At the r2SCAN+U level, the (100) surface of Ni2V2O7 [P21/c] (ending in O over O) shows a μ_loc (topmost Ni atoms) of 1.60 μ_B. At the r2SCAN meta-GGA level, CrN2Sc (10-11) [R-3m] (outermost layer a half-occupied layer of N, subsurface a half-occupied layer of Cr, a half-occupied layer of N and Sc) shows a μ_loc (topmost Cr atoms) of 1.36 μ_B. According to r2SCAN meta-GGA, layered perovskite MoO4Sr2 (001) [I4/mmm] (outermost layer O, subsurface Sr) has a μ_loc (topmost Mo atoms) of 0.85 μ_B. According to r2SCAN meta-GGA, KSe8Ti5 (100) [C2/m] (outermost layer Se, subsurface Ti) has a μ_loc (topmost Ti atoms) of 0.21 μ_B. At the r2SCAN meta-GGA level, Ge2Mn2Y (103) [I4/mmm] (outermost layer Mn, subsurface Ge) shows a μ_loc (topmost Mn atoms) of 3.95 μ_B. At the r2SCAN+U level, BiMnO5V (113) [P-1] (outermost layer Bi0.5O (out of BiMnO5V), subsurface a half-occupied layer of BiMnO5V, Bi0.5MnVO4 (out of BiMnO5V) and BiMnO5V) shows a μ_loc (topmost Mn atoms) of 4.12 μ_B. According to r2SCAN+U, CaMnO6Te (0001) [P312] (outermost layer a half-occupied layer of Ca, subsurface 3 O) has a μ_loc (topmost Mn atoms) of 2.57 μ_B. According to r2SCAN+rVV10, Br4Os (001) [Pbca] (outermost layer 2 Br, subsurface Os) has a μ_loc (topmost Os atoms) of 1.09 μ_B. According to r2SCAN meta-GGA, Cr2GeS4 (110) [Fd-3m] (outermost layer a half-occupied layer of Cr, subsurface S) has a μ_loc (topmost Cr atoms) of 3.21 μ_B. At the r2SCAN meta-GGA level, Bi4NbTi4 (100) [I4/m] (outermost layer Bi, subsurface Ti) shows a μ_loc (topmost Ti atoms) of 0.33 μ_B. According to r2SCAN+U, CoO6Sr4 (11-20) [R-3c] (outermost layer 2 Sr, subsurface 2 O) has a μ_loc (topmost Co atoms) of 1.15 μ_B. At the r2SCAN meta-GGA level, the (001) surface of V2Si [Pnma] (ending in V over Si) shows a μ_loc (topmost V atoms) of 1.21 μ_B. According to r2SCAN+U, the (11-20) surface of paraelectric hexagonal YMnO3 [P63/mmc] (ending in YMnO3 over YMnO3) has a μ_loc (topmost Mn atoms) of 3.15 μ_B. According to r2SCAN meta-GGA, Sb4V5 (110) [I4/m] (outermost layer Sb, subsurface V) has a μ_loc (topmost V atoms) of 2.05 μ_B. According to r2SCAN meta-GGA, Co3La4MnO12 (1-12) [P-1] (outermost layer 4 O, subsurface O) has a μ_loc (topmost Mn atoms) of 2.54 μ_B. At the r2SCAN+U level, FeO6TaTi (100) [P4_2nm] (outermost layer 3 O, subsurface FeTiTa) shows a μ_loc (topmost Fe atoms) of 3.86 μ_B. According to r2SCAN meta-GGA, Fe3GeZr2 (0001) [P6_3/mmc] (outermost layer a half-occupied layer of Ge, subsurface Zr) has a μ_loc (topmost Zr atoms) of 0.62 μ_B. According to r2SCAN+rVV10, CsScSe5U (010) [Cmcm] (outermost layer 2 Se, subsurface Cs) has a μ_loc (topmost U atoms) of 1.98 μ_B. According to r2SCAN meta-GGA, O6RuSr2Zn (001) [C2/m] (outermost layer a half-occupied layer of Zn, subsurface O) has a μ_loc (topmost Ru atoms) of 0.91 μ_B. At the r2SCAN meta-GGA level, the (221) surface of CuWO4 [P-1] (ending in 2 O over CuO) shows a μ_loc (topmost Cu atoms) of 0.61 μ_B. According to r2SCAN meta-GGA, the (101) surface of PuIr2Si2 [P4/nmm] (ending in half a plane of Pu over IrSi) has a μ_loc (topmost Pu atoms) of 4.97 μ_B. According to r2SCAN+U, H3O8VY3 (10-1) [P2_1/m] (outermost layer Y, subsurface O3H2) has a μ_loc (topmost V atoms) of 0.73 μ_B. At the r2SCAN meta-GGA level, the (001) surface of FeGa2Se4 [I-4] (ending in half a plane of Ga over 2 Se) shows a μ_loc (topmost Fe atoms) of 3.56 μ_B. According to r2SCAN+U, tetragonal spinel MnO4V2 (101) [I4_1/a] (outermost layer a half-occupied layer of V, subsurface Mn) has a μ_loc (topmost V atoms) of 1.91 μ_B and a μ_loc (topmost Mn atoms) of 3.81 μ_B. At the r2SCAN+U level, La2NiO6Sc (10-1) [P2_1/c] (outermost layer O, subsurface O and O) shows a μ_loc (topmost Ni atoms) of 0.98 μ_B. At the r2SCAN meta-GGA level, Ba2CuF6 (311) [Cmce] (outermost layer F, subsurface 2 F) shows a μ_loc (topmost Cu atoms) of 0.76 μ_B. At the r2SCAN meta-GGA level, AgBiCu2F8 (001) [I422] (outermost layer a half-occupied layer of Cu, subsurface 4 F) shows a μ_loc (topmost Cu atoms) of 0.73 μ_B. At the r2SCAN meta-GGA level, BaMn2Sn2 (001) [I4/mmm] (outermost layer a half-occupied layer of Ba, subsurface Sn) shows a μ_loc (topmost Mn atoms) of 4.12 μ_B. According to r2SCAN+rVV10, the (001) surface of Gd3MnI3 [P21/m] (ending in I over I and Gd) has a μ_loc (topmost Gd atoms) of 7.41 μ_B and a μ_loc (topmost Mn atoms) of 3.47 μ_B. At the r2SCAN meta-GGA level, the (001) surface of MnAu2 [I4/mmm] (ending in Au over Mn) shows a μ_loc (topmost Mn atoms) of 4.27 μ_B. According to r2SCAN meta-GGA, the (100) surface of ScFe2 [Fd-3m] (ending in half a plane of Fe over Sc) has a μ_loc (topmost Fe atoms) of 2.85 μ_B and a μ_loc (topmost Sc atoms) of 0.60 μ_B.